First-principles data

At the HSE06 level, orthorhombic intermetallic ScAgGa in Amm2, No. 38 shows a unit cell volume of 111.9 Å³ and a number of formula units Z of 2.
At the HSE06+D3 level, tetragonal tin sulfide SnS2 in I-42d, No. 122 shows a unit cell volume (Z = 4) of 309.0 Å³ and a volume per atom of 25.75 Å³.
At the revTPSS level, orthorhombic barium lanthanum indium selenide BaLa2In2Se7 in Pbam, No. 55 shows a unit cell volume (Z = 2) of 661.2 Å³.
At the PBEsol level, orthorhombic K2TiCl4Br2 in Imm2, No. 44 shows a unit cell volume (18 atoms) of 487.9 Å³.
At the optB88-vdW level, orthorhombic InAlPAs in Pmm2, No. 25 shows a unit cell volume of 98.94 Å³ and a number of atoms in the cell of 4.
At the PBEsol level, trigonal In3Al3P2Sb4 in P3m1, No. 156 shows a unit cell volume (12 atoms) of 345.1 Å³.
At the PBEsol level, orthorhombic niobium platinum germanide NbPtGe in Pnma, No. 62 shows a unit cell volume of 188.8 Å³ and a number of atoms in the cell of 12.
At the HSE06 level, tetragonal copper magnesium aluminum oxide CuMg30AlO32 in P4/mmm, No. 123 shows a unit cell volume (Z = 1) of 592.6 Å³.
According to r2SCAN, InGaAlSb3 in C2221 has a unit cell volume (24 atoms) of 744.4 Å³.
According to PBEsol+SOC, cubic MgPo in F-43m, No. 216 has a unit cell volume (Z = 4) of 294.5 Å³ and a volume per atom of 36.81 Å³.
According to r2SCAN, tetragonal molybdenum boride Mo3B2 in P4/mbm, No. 127 has a unit cell volume (10 atoms) of 113.6 Å³.
At the PBE level, hexagonal gallium nitride GaN in P6_3/mmc, No. 194 shows a unit cell volume (Z = 2) of 39.87 Å³.
At the r2SCAN level, tetragonal magnesium gallium telluride MgGa2Te4 in P-42m, No. 111 shows a unit cell volume of 227.3 Å³ and a number of formula units Z of 1.
At the PBE level, orthorhombic intermetallic AgNiCu2Al4 in Pmmm, No. 47 shows a unit cell volume (Z = 1) of 111.1 Å³.
At the r2SCAN level, rhombohedral lutetium tungsten oxide Lu2W3O12 in R3, No. 146 shows a unit cell volume (hexagonal axes) of 1133 Å³, a number of atoms in the cell of 51 and a volume per atom of 22.22 Å³.
According to r2SCAN, tetragonal intermetallic NiPt8 in I4/mmm, No. 139 has a unit cell volume (Z = 2) of 268.6 Å³.
At the r2SCAN+rVV10 level, ScAlN2 in I-42d shows a unit cell volume of 196.1 Å³ and a number of atoms in the cell of 16.
At the r2SCAN level, orthorhombic gadolinium cobalt lead silicide GdCoPb2Si in Fmm2, No. 42 shows a unit cell volume of 442.8 Å³, a number of atoms in the cell of 20 and a volume per atom of 22.14 Å³.
At the r2SCAN+rVV10 level, monoclinic Be2P2O7 in C2, No. 5 shows a unit cell volume of 255.6 Å³ and a number of atoms in the cell of 22.
According to HSE06, triclinic tantalum hafnium niobium carbide Ta4Hf3NbC4 in P1, No. 1 has a unit cell volume of 175.4 Å³ and a number of formula units Z of 1.
According to r2SCAN, hexagonal V2BS in P6_3/mmc, No. 194 has a unit cell volume (8 atoms) of 92.16 Å³.
At the PBEsol level, rhombohedral MgZnGaAl3O8 in R3m, No. 160 shows a unit cell volume (hexagonal axes) of 408.7 Å³, a number of formula units Z of 3 and a volume per atom of 9.731 Å³.
At the PBE level, monoclinic iridium platinum silicide IrPt3Si4 in Pm, No. 6 shows a unit cell volume (8 atoms) of 120.4 Å³.
At the r2SCAN+rVV10 level, trigonal bismuth telluride Bi2Te in P-3m1, No. 164 shows a unit cell volume (Z = 3) of 314.9 Å³ and a volume per atom of 34.99 Å³.